DFT results

1. Al3CuGa2Y3 (No. 189): r²SCAN shear modulus G 59.2 GPa, elastic modulus 144 GPa, Poisson's coefficient ν 0.22, crystallographic density D_x 5.14 g/cc, bulk modulus of elasticity 85.7 GPa, A^U 0.61
2. layered antiperovskite Br3Li7O2: r²SCAN shear modulus G 28 GPa, elastic modulus 68 GPa
3. AgInMg2Te4 (No. 121): r2SCAN+rVV10 shear modulus G 13 GPa, elastic modulus 35 GPa
4. anti-PbCl2-type Cs2S: r2SCAN+rVV10 shear modulus G 7.1 GPa, elastic modulus 18.8 GPa, Poisson's coefficient ν 0.32, crystallographic density D_x 4.23 g/cc, bulk modulus of elasticity 16.5 GPa, A^U 0.70; vs experiment: density = 4.19 g/cm³ (direct density measurement), bulk modulus = 6.7 GPa
5. Al10MgO16 (No. 8): r²SCAN shear modulus G 111 GPa, elastic modulus 282 GPa
6. CuPd2Zn (No. 225): r²SCAN shear modulus G 61.8 GPa, elastic modulus 165 GPa, Poisson's coefficient ν 0.34, crystallographic density D_x 10.5 g/cc, bulk modulus of elasticity 170 GPa, A^U 1.5
7. B2O3-II: r²SCAN shear modulus G 171 GPa, elastic modulus 386 GPa; vs experiment: B2O3 (amorphous): Young's modulus = 17.4 GPa (293 K); B2O3 (amorphous, glass): shear modulus = 6.7 GPa (ultrasonic)
8. PVZr (No. 62): GGA-PBEsol shear modulus G 116 GPa, elastic modulus 290 GPa
9. ordered BeSn0.5Si0.5P2 (No. 82): r²SCAN shear modulus G 63 GPa, elastic modulus 154 GPa
10. Mo3O12Sr5 (No. 14): r²SCAN shear modulus G 62 GPa, elastic modulus 163 GPa
11. AsCsMgO4 (No. 148): r²SCAN shear modulus G 25.9 GPa, elastic modulus 66.2 GPa, Poisson's coefficient ν 0.28, crystallographic density D_x 4.20 g/cc, bulk modulus of elasticity 45.6 GPa, A^U 1.3
12. ordered FeRh2In0.5Ga0.5 (No. 123): r²SCAN shear modulus G 86.5 GPa, elastic modulus 227 GPa, Poisson's coefficient ν 0.31, crystallographic density D_x 10.4 g/cc, bulk modulus of elasticity 203 GPa, A^U 0.65
13. Pd3Pb2Te2 (Pmmn): r2SCAN+rVV10 shear modulus G 21 GPa, elastic modulus 55 GPa
14. AuCu2Pt3 (No. 164): r²SCAN shear modulus G 61.1 GPa, elastic modulus 167 GPa, Poisson's coefficient ν 0.37, crystallographic density D_x 17.3 g/cc, bulk modulus of elasticity 212 GPa, A^U 1.3
15. Co16HfMn7Si8 (No. 225): r²SCAN shear modulus G 122 GPa, elastic modulus 311 GPa
16. C22H24Cd2N10O12S2 (No. 2): r2SCAN+rVV10 shear modulus G 5.1 GPa, elastic modulus 13.6 GPa, Poisson's coefficient ν 0.33, crystallographic density D_x 2.00 g/cc, bulk modulus of elasticity 10.6 GPa, A^U 3.5